Computed values

Mo$_2$VN$_3$ [No. 38]; SevenNet-0 (machine-learned potential); lowest optical phonon at the zone centre (negative if imaginary) -114.5 cm⁻¹
K$_2$InCl$_5$·H$_2$O [No. 62]; r2SCAN meta-GGA; r2SCAN gap without the coupling 4.26 eV
ordered Rb$_{0.5}$K$_{1.5}$S [No. 115]; DFT (PBEsol); static permittivity 6.2
Pt$_2$Ga$_3$(0001) surface [No. 164], Ga-terminated, with Pt beneath; r2SCAN meta-GGA; outer atoms move out from slab middle (Ga) -0.06 Å
cesium pertechnetate (CsTcO$_4$) [No. 62]; r2SCAN meta-GGA; electron density of states mass 5.0 m_e; effective density of conduction states at 300 K 2.8e+20 per cm³; distance to the next conduction band 0.00 eV; hole mass 14 m_e; hole density of states mass 16 m_e; effective density of valence states at 300 K 1.7e+21 per cm³
ScMgB [No. 166]; r2SCAN meta-GGA; absorption of a small sphere in water (400 to 700 nm) 25 μm²/μm³; absorption of a small sphere in water (700 to 1350 nm) 5.6 μm²/μm³
Ag3As [I4/mmm]; r2SCAN meta-GGA; colour CIELAB (L*) 79; colour CIELAB (a*) -2; colour CIELAB (b*) -3; colour CIELAB (C*) 4
BaSrCdPBi(100) surface [No. 36], 4.6 Å thick film; r2SCAN meta-GGA; surface ionization energy 3.28 eV
RuSn [No. 221]; r2SCAN meta-GGA (remark: without LO-TO splitting); top optical phonon 162 cm⁻¹
Ti$_2$PdIrSiGe [No. 4], 2/2 SL; r2SCAN meta-GGA; volume 15.0 Å³ per atom
Li2PbCuF8 [Cmmm]; r2SCAN shifted to the HSE06 gap; onset of direct absorption at 1 per μm 4.50 eV; calculated onset above band gap 0.96 eV; onset of direct absorption at 10 per μm 4.97 eV; direct absorption at 589 nm 0.00 per μm; efficiency of an ideal solar cell 0.5 μm thick by direct absorption 0.2 %
bixbyite In2O3 [Ia-3], F on O's site next to Mo on In's site; HSE06 hybrid DFT; net spin moment (charge +4) 0 μB; net spin moment (charge +3) 1 μB; net spin moment (charge +2) 2 μB
LaEuPo$_2$ [No. 123]; DFT (PBEsol); longitudinal speed of sound in a polycrystal 3.020 km/s; transverse speed of sound in a polycrystal 1.663 km/s; elastic Debye temperature 168.7 K
Ni12Ge3Sb [P4/mmm]; r2SCAN meta-GGA; colour CIELAB (L*) 85; colour CIELAB (a*) 0.00; colour CIELAB (b*) 9; colour CIELAB (C*) 9
KMgF$_3$(100) on c-BN(100); r2SCAN+rVV10; work of separation 1.22 J/m²; shortest distance across 1.42 Å; interface dipole -1.79 eV
Ca$_2$AlRuO$_6$ [No. 123]; r2SCAN meta-GGA; hole mass (in the ab plane) 1.6 m_e; hole mass (along c) 0.89 m_e
Ni$_6$InSn [No. 187], Pd replacing Ni (site 2 of 2), substitution level 1/18; DFT (PBEsol); density of states within about 0.4 eV of the Fermi level 1.085 states/eV per atom
RbKAs$_2$F$_8$ [No. 5]; r2SCAN meta-GGA; bulk modulus 19 GPa
Y$_4$Bi$_3$As [No. 65]; r2SCAN+rVV10; elastic constant (C11) 117 GPa; elastic constant (C12) 19.8 GPa; elastic constant (C13) 59.2 GPa; elastic constant (C22) 156 GPa; elastic constant (C23) 20.1 GPa; elastic constant (C33) 115 GPa
ScGaO [No. 14]; r2SCAN meta-GGA; energy of formation -2.27 eV per atom
triiron aluminide (Fe$_3$Al) [No. 123]; r2SCAN meta-GGA; nearest neighbours (Fe–Fe) 2.49 Å; nearest neighbours (Fe–Al) 2.55 Å
ordered Hf$_{0.5}$Zr$_{0.5}$O$_2$ [No. 7], F replacing O adjacent to F replacing O, ordered alloy; PBE0; binding energy (positive if they attract) (F_O(+1) + F_O(+1) → F_O–F_O(+2)) -0.16 eV
Ni$_2$WSe$_4$ [No. 121]; r2SCAN+rVV10; sizes of spin moments (with spin-orbit coupling, Ni) 0.66 μB
Bi$_2$Cu$_5$B$_4$O$_{14}$ [No. 2]; r2SCAN meta-GGA; log moment slope with log volume 0.04; hydrostatic bulk modulus 54.3 GPa
Rh$_3$Pt [No. 221]; SCAN; density of states within about 0.2 eV of the Fermi level 1.382 states/eV per atom; mean Fermi velocity 4.643 10⁵ m/s; energy relative to the I4/mmm structure 6.30 meV/atom
Cs$_2$SrCaBi$_2$ [No. 115]; r2SCAN+rVV10; field gradient Vzz (Cs) 0.38 ×10²¹ V/m²; field gradient's asymmetry (Cs) 0.75; quadrupole coupling size (Cs) 0.031 MHz; highest NQR line (Cs) 0.006 MHz; field gradient Vzz (Sr) 3.13 ×10²¹ V/m²; field gradient's asymmetry (Sr) 0.00
ordered AlP$_{0.5}$Sb$_{0.5}$ [No. 160], pressurized to 1 GPa; DFT (PBEsol); volume 24.3 Å³ per atom
Co$_2$P$_5$O$_{16}$ [No. 13]; r2SCAN+U; elastic constant (C11) 118 GPa; elastic constant (C12) 26.5 GPa; elastic constant (C13) 5.9 GPa; elastic constant (C22) 115 GPa; elastic constant (C23) 4.9 GPa; elastic constant (C33) 152 GPa
Y$_3$C$_4$ [No. 128]; r2SCAN meta-GGA; elongation of the equilibrium shape 1.25; flatness of the equilibrium shape 1; share of the equilibrium shape on its main form of face 42 %; mean surface energy of the equilibrium shape 1.35 J/m²; formation energy of a 5 nm particle -0.308 eV per atom; sphericity of the equilibrium shape 0.91
K2PdBr4 [P4/mmm], (111) surface, ending in Br over K2PdBr2; r2SCAN+rVV10; surface energy 0.21 J/m²
PdAu$_5$In$_2$ [No. 55]; r2SCAN meta-GGA; colour CIELAB (L*) 81; colour CIELAB (a*) 0.00; colour CIELAB (b*) 4; colour CIELAB (C*) 4
bismuthinite (Bi2S3) [Pnma]; DFT (PBE) (remark: from a calculation that gave no moduli); elastic constant C11 18.0 GPa; elastic constant C12 11.5 GPa; elastic constant C13 11.1 GPa; elastic constant C33 53.3 GPa; elastic constant C44 24.6 GPa; elastic constant C66 -2.5 GPa